crystal  symmetry  case  experiment  functional  remark  result
NiCo₃  No. 221  -  -  mBEEF  doubtful  average band velocity magnitude at EF 4.087 10⁵ m/s
beta-GaS  P63/mmc  -2.25% uniaxial strain along [0001], other dimensions held  unstrained GaS (P63/mmc): smallest direct gap 2.8 eV (298 K, approximate one-photon absorption edge)  HSE06+D3(BJ)  -  calculated smallest valence-to-conduction band gap at the same k-point 2.619 eV
Co₅Hf  No. 65  -  -  r²SCAN + spin-orbit coupling  -  magnetization due to electron spin 1.10 T
scheelite-type SrZnF₄(001) covered by cubic ZnSe(100)  -  -  -  r²SCAN+rVV10 with HSE06 band edges  -  valence band offset ΔEv (positive if lower in SrZnF₄) 5.63 eV; conduction band offset ΔEc (positive if lower in SrZnF₄) 0.317 eV
TaHf₃CN₃  No. 47  -  -  MACE-MPA-0 (machine-learned potential)  -  minimum optical phonon frequency ω_min at the Γ point (imaginary modes negative) 63.86 1/cm
Al₅Cu₆Mg₂  No. 200  -  -  r2SCAN meta-GGA  -  free-carrier plasma frequency 4.23 eV; rms band velocity at the Fermi level 6.74 ×10⁵ m/s; λ × ρ0 19.4 ×10⁻¹⁶ Ω m²
ZnBe₂Mg₂Te₅  No. 160  -  -  HSE06 hybrid DFT  -  electronic density of states near the Fermi level (within about 0.2 eV) 0.144 states/eV per atom
TiGa₄O₈  No. 12  interstitial titanium (Tiᵢ), in the growth environment that most promotes this defect  -  r²SCAN with HSE06 band edges  further charges may be stable  E_f(q = +3, EF = E_VBM) -7.66 eV
TiInO  No. 59  -  -  r2SCAN meta-GGA  -  maximum local moment m_max 0.48 μB; μ0M 0.00 T; absolute value of the spin polarization at EF 0.00 %; energy advantage of parallel spin alignment over the best alternative arrangement -43 meV per magnetic atom
C₂₃H₂₉O₄P  No. 1  -  -  r²SCAN+rVV10  -  me* 14.00 mₑ
Be₂TiScSi₂  No. 164  -  -  r2SCAN meta-GGA  -  lightness (L*) 76; a* -2; CIELAB b* 2; CIELAB chroma 3
C12H15NO5S  P21  -  -  HSE06 hybrid DFT  -  calculated Eg 5.44 eV
RhTaTi₂  No. 123  -  -  r2SCAN meta-GGA  -  spectral width of the hyperbolic regime 0.00 eV; interband ε2 averaged over 800–2500 nm 49
Ca₂BN₂H  No. 62  -  -  r2SCAN meta-GGA  -  hole effective mass along the b axis 1.1 mₑ; hole mass along the a-axis 1.6 mₑ; c-axis hole effective mass 1.9 mₑ
CuYBaSe₃  No. 63  -  -  r²SCAN+rVV10  -  mean atoms-in-molecules (AIM) basin volume for Ba 26.5 Å3; mean atoms-in-molecules (AIM) basin volume for Y 14.8 Å3; mean atoms-in-molecules (AIM) basin volume for Cu 14.6 Å3; mean atoms-in-molecules (AIM) basin volume for Se 32.3 Å3
ZrTi5Ge3  Amm2  -  -  DFT (PBEsol)  -  formation enthalpy -0.64 eV per atom
ZrBi₃Rb₃S₈  No. 166  -  -  r²SCAN+rVV10 shifted to the HSE06 gap  -  long-wavelength index of refraction 2.63; high-frequency dielectric constant 6.93; n(589 nm) 2.95; long-wavelength birefringence 0.362; Δn at 589 nm 0.596; direct absorption edge (α = 1 μm⁻¹) 2.79 eV
ZnCo₄Si₃  No. 146  -2.4% (0001) biaxial strain  -  r2SCAN meta-GGA  -  calculated Eg 0.00 eV
GaAgCu₄  No. 65  -  -  MACE-MPA-0 (machine-learned potential)  -  minimum optical phonon frequency ω_min at the Γ point (imaginary modes negative) -42.36 1/cm
NpAu2Ge2  I4/mmm  -  -  DFT (PBEsol)  not the ground state; doubtful  electronic density of states near the Fermi level (within about 0.2 eV) 1.794 states/eV per atom
Ni₅Sc₂As₃  No. 36  -  -  r2SCAN meta-GGA  -  formation enthalpy -0.67 eV per atom
CaAuZn2  Cmcm  -  -  r2SCAN meta-GGA  -  formation enthalpy -0.49 eV per atom
SnInSe₂  No. 166  -  -  r²SCAN+rVV10  -  elastic shear modulus 19.0 GPa; Young modulus 51.5 GPa; Poisson's coefficient ν 0.35; mass per unit volume 6.32 g cm⁻³; bulk modulus B 58.0 GPa; universal anisotropic index 1.7
K3Ca2H7  I4/mmm  -  -  r2SCAN meta-GGA  -  m*_DOS (electrons) 1.7 mₑ; effective density of states for electrons at T = 300 K 5.7e+19 cm⁻³; energy offset of the second conduction band from the first 0.45 eV; mh* 8.9 mₑ; density of states effective mass of holes 21 mₑ; valence-band effective DOS at 300 K 2.4e+21 cm⁻³
CaZn2  P63/mmc  dilute Al solute  -  r2SCAN meta-GGA  it replaces Zn; with a chemical potential of -0.34 eV for the replaced atom  enthalpy of solution from the pure element -0.54 eV
Sn₄PtIrSr₂  No. 38  -  -  r2SCAN meta-GGA  -  unscreened Drude plasma energy 4.31 eV; lowest unscreened intraband plasma energy over electric-field directions 3.70 eV; lowest plasmon energy ħω_pl 13.09 eV; solar absorptance of an opaque sample 47 %; VLT (10 nm film) 33 %; spectral width of the hyperbolic regime 0.00 eV
(112̄0) NbZr₃C₂N₂ surface  No. 166  d_slab = 8.1 Å  -  r²SCAN+SOC  -  E_vac − EF 2.87 eV
Y5Mg8Cu5  Pmma  -  -  r2SCAN meta-GGA  -  elastic shear modulus 25.1 GPa; Young modulus 65.8 GPa; Poisson's coefficient ν 0.31; mass per unit volume 4.09 g cm⁻³; bulk modulus B 57.8 GPa; universal anisotropic index 1.3
Al₄ZnAs₄Se  No. 160  -  -  DD-RSH-CAM with spin-orbit coupling  -  calculated lowest direct band-to-band transition energy minus band gap in DD-RSH-CAM 0.47 eV
tetragonal Pd₄Se(110)/bcc W(110) interface  -  -  -  r²SCAN+rVV10  -  separation work 5.25 J/m2; shortest interfacial contact distance 2.63 Å; ΔΦ (Pd₄Se relative to W) -0.206 eV
Re₃Ti₅Sr₆Ba₂O₂₄  No. 35  -  -  r²SCAN+U  -  mass per unit volume 6.65 g cm⁻³; energy above the convex hull of competing phases 23 meV/atom; total DOS at the Fermi energy 0.05 per eV per atom
Sn₃CoSr  No. 107  -  -  r2SCAN meta-GGA  -  V/N 24.2 Å³ per atom